First-principles data

Formula, Space group, Case, Method, Remark, Result
HfTiNbZn, P4mm, -, r²SCAN, "metallic, and in good metals electrons carry most of the heat", electronic thermal conductivity by Wiedemann Franz at 300 K (PBEsol) 18 W/(m K); bulk over shear modulus 3.75; longitudinal sound speed 4.09 km/s; transverse sound speed 1.81 km/s; mean sound speed 2.05 km/s; Debye temperature 233 K; minimum lattice thermal conductivity 0.63 W/(m K)
YFe2GeSi, I4mm, -, r²SCAN, -, Curie temperature 1080 K; mean field temperature 1660 K; Curie Weiss temperature 1660 K; magnon bandwidth 693 meV
Pb5STe2Se2, Imm2, +0.5% uniaxial strain along [010], HSE06, -, lattice constant a 4.422 Å; lattice constant b 6.330 Å; lattice constant c 22.16 Å; density 7.931 g/cm³; mean distance to the nearest neighbour 3.070 Å; shortest distance from Pb to its first shell of neighbours 2.996 Å
Ba8InSn2, C2/m, -, r²SCAN, -, elastic constant (C11) 27.0 GPa; elastic constant (C12) 11.1 GPa; elastic constant (C13) 9.3 GPa; elastic constant (C22) 34.0 GPa; elastic constant (C23) 11.8 GPa; elastic constant (C33) 24.6 GPa
Pd3SeS5, R3, -, r²SCAN+D3(BJ), -, energy of formation -0.32 eV/atom
NiCuZn2, P4/mmm, -, r²SCAN, -, unscreened plasma energy of free electrons 7.40 eV; least unscreened plasma energy over polarisations 6.65 eV; lowest plasmon 12.51 eV; plasmonic quality −ε1/ε2 at 633 nm 1.1; sunlight absorbed by an opaque piece 29 %; daylight through a 10 nm film 41 %
BaSrAs6, Cm, -, r²SCAN+rVV10, -, interband ε2 (3 eV) 13; interband ε2 (5 eV) 10
SrBi2Se4, R-3m, -, r²SCAN+rVV10, -, highest phonon frequency 205 cm-1; highest longitudinal phonon frequency at gamma 205 cm-1; mean phonon frequency 108 cm-1; Debye temperature of the mean phonon frequency 207 K; widest phonon gap 0 cm-1; zero point energy 20.1 meV/atom
Li3SbO4, P2/c, "O vacancy, site 4g at 0.26 0.14 0.02", r²SCAN with HSE06 band edges, further charges may be stable, unpaired electrons (charge +2) 0.00; unpaired electrons (charge +1) 1; unpaired electrons (charge 0) 0.00
LaPoF, P63/mmc, -, r²SCAN, -, net moment 0.00 μB/atom
Pu2Br2F3, C2/m, -, r²SCAN shifted to the HSE06 gap, -, refractive index at 589 nm (along b) 1.94; refractive index at 589 nm (at 20° from c) 1.98; refractive index at 589 nm (at 47° from a) 2.59
a-Hf0.6Al0.4O1.31N0.33 on a 4H-SiC substrate, -, -, dielectric-dependent PBE0, a learned potential made the glass, computed insulator gap 5.065 eV
Mg2Zn4Ga3, P-1, -, r²SCAN, -, bulk modulus 68 GPa
double perovskite Sr2CaWO6, P2_1/c, Sr-site Li, r²SCAN with HSE06 band edges, -, zero phonon line (electron capture at charge 0) 3.30 eV; relaxation energy (electron capture at charge 0) 1.47 eV; mean phonon energy (electron capture at charge 0) 54 meV; lower bound on the Huang Rhys factor (electron capture at charge 0) 27.2; classical barrier to nonradiative capture (electron capture at charge 0) 0.57 eV; emission peak if radiative (electron capture at charge 0) 1.83 eV
Pb3GeBr6Cl2, C2/m, -, r²SCAN+rVV10, -, field gradient Vzz (Ge) -0.61 ×10²¹ V/m²; field gradient's asymmetry (Ge) 0.90; quadrupole coupling size (Ge) 2.89 MHz; highest NQR line (Ge) 0.448 MHz; field gradient Vzz (Cl) -7.24 ×10²¹ V/m²; field gradient's asymmetry (Cl) 0.76
Ca2Zr3O8, C2/m, "Zr-site Al, 2a position with (x, y, z) = (0, 0, 0)", r²SCAN with HSE06 band edges, further charges may be stable, zero phonon line (electron capture at charge 0) 3.86 eV; relaxation energy (electron capture at charge 0) 1.41 eV; mean phonon energy (electron capture at charge 0) 61 meV; lower bound on the Huang Rhys factor (electron capture at charge 0) 23.1; classical barrier to nonradiative capture (electron capture at charge 0) 1.06 eV; emission peak if radiative (electron capture at charge 0) 2.45 eV